Simulation summary

Hf₆In₅Mo [Cmmm, No. 65] | r²SCAN | colour CIELAB (L*) 77 | colour CIELAB (a*) 0.00 | colour CIELAB (b*) 0.00 | colour CIELAB (C*) 0.00